Formula, Space group, System, Method, Remark, Result
MgTaN₂, P6₃/mmc, -, "r²SCAN, from the Fermi surface", -, mean plasma frequency 2.66 eV
Co21Ga1.5Ti0.5B6, Fm-3m, random alloy, r²SCAN, -, energy of formation -0.14 eV/atom
Ti₄InGeN₂, P6̄m2, -, r²SCAN, -, nearest neighbours (Ti–N) 2.08 Å; nearest neighbours (Ti–Ge) 2.69 Å; nearest neighbours (Ti–In) 2.98 Å
K2Na2NpO4, C2/m, -, r²SCAN, -, net moment 0.00 μB/atom
Ag₂BeSiSe₄, I4̄, electrons in the conduction band, HSE06 + spin-orbit coupling, -, "highest power factor over relaxation time (with a coefficient of at least 100 microvolt per K, 600 K) 4.6 ×10¹⁰ W/(m K² s); highest power factor over relaxation time (with a coefficient of at least 100 microvolt per K, 900 K) 10 ×10¹⁰ W/(m K² s)"
Ba₅Pd₄S₂, Immm, -, PBEsol, -, density 6.09 g/cm³; energy above competing phases 79 meV/atom; states at Fermi level 0.09 per eV per atom
Ti2Se, Pnma, -, r²SCAN, -, mean Bader basin volume (Ti) 13.2 Å³; mean Bader basin volume (Se) 22.4 Å³
BP (110) with an α-W (110) overlayer, -, -, r²SCAN+rVV10, this method failed a lab check: work of separation, work of separation 3.89 J/m²